According to r²SCAN+rVV10, Rb2Pu2TiS6 [C2/m] has a shortest Ti–S distance of 2.48 Å, a shortest Pu–S distance of 2.76 Å and a shortest Rb–S distance of 3.27 Å.
At the DFT-r2SCAN level, tetragonal Sc<sub>2</sub>HfZn [P4/mmm] shows a shortest Sc–Zn distance of 2.91 Å and a shortest Sc–Hf distance of 3.19 Å.
At the DFT-r2SCAN level, orthorhombic TlPdPuS<sub>3</sub> [Cmcm] shows a shortest Pd–S distance of 2.38 Å, a shortest Pu–S distance of 2.67 Å and a shortest Tl–Pd distance of 3.21 Å.
According to DFT-r2SCAN, orthorhombic Mn<sub>5</sub>Co<sub>6</sub>Ge [Immm] has a shortest Co–Ge distance of 2.46 Å and a shortest Mn–Co distance of 2.46 Å.
At the DFT-r2SCAN level, tetragonal La<sub>5</sub>Co<sub>2</sub>Au [I4/mcm] shows a shortest La–Co distance of 2.96 Å and a shortest La–Au distance of 3.37 Å.
At the DFT-r2SCAN level, tau1-Fe<sub>3</sub>Al<sub>3</sub>Si<sub>2</sub> shows a shortest Fe–Si distance of 2.25 Å and a shortest Fe–Al distance of 2.40 Å.
According to r²SCAN+U+rVV10, orthorhombic Na<sub>5</sub>MnI<sub>8</sub> [Cmmm] has a shortest Mn–I distance of 2.79 Å and a shortest Na–I distance of 3.12 Å.
According to r²SCAN+U, monoclinic Rb<sub>3</sub>Mn<sub>2</sub>PaO<sub>8</sub> [C2] has a shortest Mn–O distance of 1.65 Å, a shortest Pa–O distance of 2.12 Å and a shortest Rb–O distance of 2.74 Å.